Simulation summary

Crystal & Symmetry & Method & Result \\
\hline
C19H10O3 & P-1 & r2SCAN+rVV10 & average QTAIM charge of C 0.15 e; average QTAIM charge of H 0.08 e; average QTAIM charge of O -1.18 e \\
orthorhombic Nb$_{5}$Ir & No. 65 & r²SCAN & average QTAIM charge of Nb 0.40 e; average QTAIM charge of Ir -1.99 e \\
RuRb$_2$CsF$_6$ & No. 59 & r²SCAN & average QTAIM charge of Cs 0.93 e; average QTAIM charge of Rb 0.91 e; average QTAIM charge of Ru 1.77 e; average QTAIM charge of F -0.75 e \\
monoclinic La$_{4}$Ru$_{2}$Pt & No. 9 & r²SCAN & average QTAIM charge of La 1.19 e; average QTAIM charge of Ru -1.58 e; average QTAIM charge of Pt -1.61 e \\
UCs$_2$Br$_4$F$_2$ & No. 12 & r2SCAN+U & average QTAIM charge of Cs 0.88 e; average QTAIM charge of U 2.51 e; average QTAIM charge of Br -0.71 e; average QTAIM charge of F -0.71 e \\
monoclinic CaPtCl$_{6}$ & No. 15 & r2SCAN+rVV10 & average QTAIM charge of Ca 1.64 e; average QTAIM charge of Pt 1.07 e; average QTAIM charge of Cl -0.45 e \\
cubic SnV$_{4}$Se$_{8}$ & No. 216 & r²SCAN & average QTAIM charge of Sn 1.20 e; average QTAIM charge of V 1.36 e; average QTAIM charge of Se -0.83 e \\
monoclinic RhSnSb & No. 14 & r²SCAN & average QTAIM charge of Rh -0.66 e; average QTAIM charge of Sn 0.52 e; average QTAIM charge of Sb 0.14 e \\
Cs2NiCrSe4 & C2/c & r2SCAN+rVV10 & average QTAIM charge of Cs 0.80 e; average QTAIM charge of Ni 0.47 e; average QTAIM charge of Cr 1.16 e; average QTAIM charge of Se -0.81 e \\
tetragonal CaPd$_{5}$Si & No. 123 & r²SCAN & average QTAIM charge of Ca 1.33 e; average QTAIM charge of Pd -0.47 e; average QTAIM charge of Si 1.00 e \\
orthorhombic AuSn$_{2}$Sb$_{2}$ & No. 55 & r2SCAN+rVV10 & average QTAIM charge of Au -0.69 e; average QTAIM charge of Sn 0.40 e; average QTAIM charge of Sb -0.05 e \\
hexagonal MgCu$_{2}$ & No. 194 & r²SCAN & average QTAIM charge of Mg 1.56 e; average QTAIM charge of Cu -0.78 e \\
monoclinic CsCrUO$_{6}$(OH)·H$_{2}$O & No. 14 & r²SCAN & average QTAIM charge of Cs 0.93 e; average QTAIM charge of Cr 2.21 e; average QTAIM charge of U 3.10 e; average QTAIM charge of O -1.01 e; average QTAIM charge of H 0.61 e \\
monoclinic La$_{4}$NiGe & No. 15 & r²SCAN & average QTAIM charge of La 0.83 e; average QTAIM charge of Ni -1.44 e; average QTAIM charge of Ge -1.88 e \\
orthorhombic CsAgSe & No. 63 & r2SCAN+rVV10 & average QTAIM charge of Cs 0.79 e; average QTAIM charge of Ag 0.10 e; average QTAIM charge of Se -0.89 e \\
Zr3CSb & Cmcm & r²SCAN & average QTAIM charge of Zr 1.33 e; average QTAIM charge of C -2.24 e; average QTAIM charge of Sb -1.75 e \\
orthorhombic Hf$_{3}$Cu$_{4}$Ga$_{4}$ & No. 71 & r²SCAN & average QTAIM charge of Hf 1.55 e; average QTAIM charge of Cu -0.49 e; average QTAIM charge of Ga -0.67 e \\
C16H17N & P21 & r2SCAN+rVV10 & average QTAIM charge of C 0.02 e; average QTAIM charge of H 0.04 e; average QTAIM charge of N -1.03 e \\
orthorhombic FrZnAmTe$_{3}$ & No. 63 & r2SCAN+rVV10 & average QTAIM charge of Fr 0.79 e; average QTAIM charge of Zn 0.53 e; average QTAIM charge of Am 1.48 e; average QTAIM charge of Te -0.93 e \\
RbY(SO4)2 & P2/c & r²SCAN & average QTAIM charge of Rb 0.92 e; average QTAIM charge of Y 2.36 e; average QTAIM charge of S 4.08 e; average QTAIM charge of O -1.43 e \\
monoclinic PdBr$_{3}$ & No. 15 & r2SCAN+rVV10 & average QTAIM charge of Pd 0.62 e; average QTAIM charge of Br -0.21 e \\
hexagonal NdPdP & No. 194 & r²SCAN & average QTAIM charge of Nd 1.70 e; average QTAIM charge of Pd -0.65 e; average QTAIM charge of P -1.05 e \\
Hf2TiZn6 & P6/mmm & r²SCAN & average QTAIM charge of Hf 1.32 e; average QTAIM charge of Ti 1.24 e; average QTAIM charge of Zn -0.65 e \\
rhombohedral magnesium trifluoromethanesulfonate (MgC$_{2}$S$_{2}$O$_{6}$F$_{6}$) & No. 148 & r2SCAN+rVV10 & average QTAIM charge of Mg 1.80 e; average QTAIM charge of C 1.90 e; average QTAIM charge of S 3.48 e; average QTAIM charge of O -1.43 e; average QTAIM charge of F -0.66 e \\
tetragonal SrMgNiGe$_{2}$ & No. 119 & r²SCAN & average QTAIM charge of Sr 1.35 e; average QTAIM charge of Mg 1.55 e; average QTAIM charge of Ni -0.41 e; average QTAIM charge of Ge -1.25 e \\
monoclinic Ba$_{2}$Pd$_{6}$PtSi & No. 12 & r²SCAN & average QTAIM charge of Ba 1.33 e; average QTAIM charge of Pd -0.47 e; average QTAIM charge of Pt -0.76 e; average QTAIM charge of Si 0.91 e \\
TlInSn2Cl8 & P-1 & r2SCAN+rVV10 & average QTAIM charge of Tl 0.78 e; average QTAIM charge of In 1.73 e; average QTAIM charge of Sn 1.35 e; average QTAIM charge of Cl -0.65 e \\
monoclinic Tl$_{2}$CrHf$_{2}$S$_{6}$ & No. 12 & r²SCAN & average QTAIM charge of Tl 0.66 e; average QTAIM charge of Cr 1.28 e; average QTAIM charge of Hf 2.24 e; average QTAIM charge of S -1.18 e \\
monoclinic BaLa$_{5}$Te$_{6}$ & No. 12 & r2SCAN+rVV10 & average QTAIM charge of Ba 1.24 e; average QTAIM charge of La 1.52 e; average QTAIM charge of Te -1.47 e \\
monoclinic Sc$_{4}$AsTe$_{4}$ & No. 12 & r2SCAN+rVV10 & average QTAIM charge of Sc 1.65 e; average QTAIM charge of As -1.83 e; average QTAIM charge of Te -1.19 e \\
cubic vanadium (V) & No. 229 & r²SCAN & average QTAIM charge of V 0.00 e \\
trigonal cesium hexafluorohafnate (Cs$_{2}$HfF$_{6}$) & No. 164 & r²SCAN & average QTAIM charge of Cs 0.94 e; average QTAIM charge of Hf 2.88 e; average QTAIM charge of F -0.79 e \\